Computed values

tetragonal InTl3Br6 (space group P4_2/m, no. 84) was studied in r2SCAN+rVV10, where its volume of the conventional unit cell (20 atoms) equals 625.0 Å³.